Simulation summary

[GGA-PBEsol] Ti-Cu-Pd compound Ti₂CuPd₅ (#139), -2.4% biaxial strain in the (001) plane: lowest optical phonon at the zone centre (negative if imaginary) = 84.59 cm⁻¹
[GGA-PBEsol] CrB-type nickel monoboride: bulk modulus = 284 GPa
[SCAN] SnMgSeTe (P63mc): theoretical smallest direct gap = 1.489 eV
[r²SCAN] Ti₄B₄CN (#166): phonon-limited resistivity at 300 K along the best direction in r2SCAN = 13.94 μΩ cm, ratio of the highest to the lowest resistivity by direction in r2SCAN = 1.51, phonon-limited resistivity at 77 K by Ziman's formula in r2SCAN = 0.81 μΩ cm, rise of the phonon-limited resistivity with temperature at 300 K in r2SCAN = 0.495 % per K, Drude lifetime of the electrons at 300 K = 13.3 fs, plasma energy in r2SCAN = 4.53 eV
[HSE] Zn₄(NH₂)(OH)₂F₅ (#6): theoretical band gap = 4.54 eV
[r²SCAN] ThNi2P2 (P4/nmm): interband ε2 (3 eV) = 14, interband ε2 (5 eV) = 12
[r2SCAN shifted to the HSE06 gap] Na₁.₅Li₁.₅InF₆ garnet: refractive index at long wavelengths = 1.39, electronic permittivity = 1.95, refractive index at 589 nm = 1.40, Abbe number = 88, onset of direct absorption at 1 per μm = 8.00 eV, theoretical onset above band gap = 0.35 eV
[r²SCAN] Ta-Mn-Ni compound Ta₃Mn₂Ni (#65): volume = 14.2 Å³/atom
[r2SCAN+rVV10] AlN(0001)B [P6₃mc] with a Ti₂GaN(0001) [P6₃/mmc] overlayer, fit 3 (remark: this method failed a lab check: work of separation): work of separation = 4.69 J/m²
[r2SCAN with HSE06 band edges] film of crystalline TiAlN₂ on ZrO₂ (remark: a learned potential made the glass; doubtful): hole barrier = 4.342 eV
[r²SCAN] Sr2IrIn8 (P4/mmm): absorption of a small sphere in water (400 to 700 nm) = 17 μm²/μm³, absorption of a small sphere in water (700 to 1350 nm) = 3.2 μm²/μm³
[r²SCAN] cesium sodium copper phosphide (CsNaCuP) (#11), tin substituting for phosphorus, 1 in 8: lattice constant a = 6.614 Å, lattice constant b = 5.342 Å, lattice constant c = 6.745 Å, mean distance from the doped site to its 2 nearest neighbours = 2.515 Å, change in volume per atom = 3.285 %
[r²SCAN] strontium pyrophosphate (#12): energy above hull = 70 meV/atom, cohesive energy = 5.70 eV/atom, density = 3.58 g/cm³; vs experiment: Sr2P2O7 (α, Pna21): density = 3.65 g/cm³ (X-ray)
[r²SCAN] La-Ni-Ru compound La₂Ni₃Ru (#166): colour CIELAB (L*) = 79, colour CIELAB (a*) = 5, colour CIELAB (b*) = -2, colour CIELAB (C*) = 5
[CHGNet 0.3.0 (machine-learned potential)] nickel copper antimonide (NiCuSb₂) (#164), -2% biaxial strain in the (11-20) plane: lowest optical phonon at the zone centre (negative if imaginary) = 68.88 cm⁻¹
[r2SCAN+rVV10] SiAlOxNy glass (Si:Al = 86:14, O:N = 16:84) (remark: a learned potential made the glass): density = 3.006 g/cm³, Young's modulus = 232.834 GPa, mean coordination of the cations = 4.051, mean bond length = 1.753 Å, formation energy = -1.354 eV/atom
[r²SCAN] Sn₂Si₂CGe₃ (#38), at 8 GPa: lowest optical phonon at the zone centre (negative if imaginary) = 38.41 cm⁻¹
[r²SCAN] Gd-Au-In compound GdAu₂In (#225) (remark: doubtful: it includes the strain energy of another functional's geometry): energy of formation = -0.74 eV/atom
[r²SCAN] CaRu₂GeP (#42): density = 6.779 g/cm³, mean distance to the nearest neighbour = 2.507 Å, mean distance from P to its 5 nearest neighbours = 2.374 Å
[r²SCAN] LiAuTe (F-43m): density of states within about 0.2 eV of the Fermi level = 0.020 states/eV per atom
[r²SCAN] NiAs-type aluminum phosphide: lattice constant a = 3.597 Å, lattice constant c = 5.707 Å, density = 3.010 g/cm³, mean distance to the nearest neighbour = 2.520 Å, mean distance from Al to its 6 nearest neighbours = 2.520 Å; vs experiment: AlP (cubic, F-43m): density = 2.4 g/cm³ (300 K)
[r²SCAN] silver bismuth selenide (Ag₃BiSe₄) (#121): superconducting gap = 0.090 meV, London penetration depth = 120 nm, coherence length = 490 nm, Sommerfeld coefficient with phonon enhancement = 13 mJ/(K² mol of formula units), states of both spins at Fermi level = 0.45 per eV per atom, plasma energy = 2.1 eV
[GGA-PBEsol] Zr₂N₂Se (#194): lowest optical phonon at the zone centre (negative if imaginary) = 74.17 cm⁻¹
[r²SCAN] La-Ir-Zn compound La₃IrZn (#69): resistivity times mean free path along worst axis = 25.4 ×10⁻¹⁶ Ω m²